Calculated properties

r2SCAN+rVV10 gives triclinic BaYMnSe4 (barium yttrium manganese selenide) [P-1] a main component Vzz of the EFG tensor at Mn of 5.88 ×10²¹ V/m², an EFG asymmetry (Mn) of 0.19, a magnitude of e²qQ/h at the Mn site of 47.0 MHz and a highest ν_NQR(Mn) of 14.0 MHz.
r2SCAN meta-GGA predicts that SrPd4CuSn2 [R-3m] has a main component Vzz of the EFG tensor at Sr of -2.97 ×10²¹ V/m², an EFG asymmetry (Sr) of 0.00, a magnitude of e²qQ/h at the Sr site of 21.9 MHz, a highest ν_NQR(Sr) of 3.65 MHz, a main component Vzz of the EFG tensor at Cu of -1.36 ×10²¹ V/m² and an EFG asymmetry (Cu) of 0.00.
r2SCAN meta-GGA gives trigonal Ba6Rh2Pt intermetallic [P-31m] a main component Vzz of the EFG tensor at Ba of -7.04 ×10²¹ V/m², an EFG asymmetry (Ba) of 0.87, a magnitude of e²qQ/h at the Ba site of 40.2 MHz, a highest ν_NQR(Ba) of 22.5 MHz, a main component Vzz of the EFG tensor at Rh of -1.73 ×10²¹ V/m² and an EFG asymmetry (Rh) of 0.00.
r2SCAN+rVV10 gives monoclinic Rb3Sc2UTe6 (rubidium scandium uranium telluride) [C2/m] a main component Vzz of the EFG tensor at Sc of -0.16 ×10²¹ V/m², an EFG asymmetry (Sc) of 0.69, a magnitude of e²qQ/h at the Sc site of 0.852 MHz and a highest ν_NQR(Sc) of 0.173 MHz.
r2SCAN meta-GGA predicts that La3PdC [C2/m] has a main component Vzz of the EFG tensor at Pd of -7.37 ×10²¹ V/m², an EFG asymmetry (Pd) of 0.79, a magnitude of e²qQ/h at the Pd site of 118 MHz, a highest ν_NQR(Pd) of 32.2 MHz, a main component Vzz of the EFG tensor at C of -0.62 ×10²¹ V/m² and an EFG asymmetry (C) of 0.29.
r2SCAN meta-GGA predicts that monoclinic Li6PS5I [Cc] has a main component Vzz of the EFG tensor at P of 0.30 ×10²¹ V/m², an EFG asymmetry (P) of 0.59, a main component Vzz of the EFG tensor at I of -1.98 ×10²¹ V/m², an EFG asymmetry (I) of 0.97, a magnitude of e²qQ/h at the I site of 32.9 MHz and a highest ν_NQR(I) of 8.75 MHz.
r2SCAN+rVV10 predicts that hexagonal LiAsF6·3H2O [P6_3mc] has a main component Vzz of the EFG tensor at O of -15.2 ×10²¹ V/m², an EFG asymmetry (O) of 0.79, a magnitude of e²qQ/h at the O site of 9.40 MHz and a highest ν_NQR(O) of 2.58 MHz.
r2SCAN+rVV10 gives rhombohedral K4Y3ScTe8 (potassium yttrium scandium telluride) [R-3m] a main component Vzz of the EFG tensor at Y of 0.57 ×10²¹ V/m², an EFG asymmetry (Y) of 0.09, a main component Vzz of the EFG tensor at Sc of -0.178 ×10²¹ V/m², an EFG asymmetry (Sc) of 0.00, a magnitude of e²qQ/h at the Sc site of 0.948 MHz and a highest ν_NQR(Sc) of 0.203 MHz.
r2SCAN meta-GGA gives monoclinic Ca2Au2Ge (calcium gold germanide) [C2/c] a main component Vzz of the EFG tensor at Ca of 1.02 ×10²¹ V/m², an EFG asymmetry (Ca) of 0.97, a magnitude of e²qQ/h at the Ca site of 1.01 MHz, a highest ν_NQR(Ca) of 0.194 MHz, a main component Vzz of the EFG tensor at Ge of 4.13 ×10²¹ V/m² and an EFG asymmetry (Ge) of 0.50.
r2SCAN meta-GGA gives rhombohedral ScTi2Cu6 intermetallic [R-3m] a main component Vzz of the EFG tensor at Sc of 3.26 ×10²¹ V/m², an EFG asymmetry (Sc) of 0.00, a magnitude of e²qQ/h at the Sc site of 17.4 MHz, a highest ν_NQR(Sc) of 3.72 MHz, a main component Vzz of the EFG tensor at Ti of 2.49 ×10²¹ V/m² and an EFG asymmetry (Ti) of 0.00.
r2SCAN+rVV10 predicts that monoclinic Ba4GeSeBr2 [P2/m] has a main component Vzz of the EFG tensor at Ge of 2.58 ×10²¹ V/m², an EFG asymmetry (Ge) of 0.04, a magnitude of e²qQ/h at the Ge site of 12.2 MHz, a highest ν_NQR(Ge) of 2.04 MHz, a main component Vzz of the EFG tensor at Se of -3.16 ×10²¹ V/m² and an EFG asymmetry (Se) of 0.81.
r2SCAN meta-GGA predicts that tetragonal BaY2ZnS5 (barium yttrium zinc sulfide) [I4/mcm] has a main component Vzz of the EFG tensor at Ba of -5.03 ×10²¹ V/m², an EFG asymmetry (Ba) of 0.00, a magnitude of e²qQ/h at the Ba site of 28.7 MHz, a highest ν_NQR(Ba) of 14.3 MHz, a main component Vzz of the EFG tensor at Y of 1.48 ×10²¹ V/m² and an EFG asymmetry (Y) of 0.89.
r2SCAN+U gives Na2CaNpF8 [I-4m2] a main component Vzz of the EFG tensor at Ca of -0.34 ×10²¹ V/m², an EFG asymmetry (Ca) of 0.00, a magnitude of e²qQ/h at the Ca site of 0.340 MHz, a highest ν_NQR(Ca) of 0.073 MHz, a main component Vzz of the EFG tensor at F of 3.69 ×10²¹ V/m² and an EFG asymmetry (F) of 0.22.
r2SCAN meta-GGA gives orthorhombic CuScSnS3 (copper scandium tin sulfide) [Pnma] a main component Vzz of the EFG tensor at Cu of -1.88 ×10²¹ V/m², an EFG asymmetry (Cu) of 0.38, a magnitude of e²qQ/h at the Cu site of 9.98 MHz, a highest ν_NQR(Cu) of 5.11 MHz, a main component Vzz of the EFG tensor at Sc of 0.72 ×10²¹ V/m² and an EFG asymmetry (Sc) of 0.78.
r2SCAN+U predicts that Cs2Pu(PO4)2 [P-3m1] has a main component Vzz of the EFG tensor at Cs of -2.68 ×10²¹ V/m², an EFG asymmetry (Cs) of 0.06, a magnitude of e²qQ/h at the Cs site of 0.222 MHz, a highest ν_NQR(Cs) of 0.048 MHz, a main component Vzz of the EFG tensor at P of -2.84 ×10²¹ V/m² and an EFG asymmetry (P) of 0.00.
r2SCAN+U predicts that BaMnFeF7 [C2/c] has a main component Vzz of the EFG tensor at Ba of 4.00 ×10²¹ V/m², an EFG asymmetry (Ba) of 0.35, a magnitude of e²qQ/h at the Ba site of 22.8 MHz, a highest ν_NQR(Ba) of 11.6 MHz, a main component Vzz of the EFG tensor at Fe of -2.10 ×10²¹ V/m² and an EFG asymmetry (Fe) of 0.87.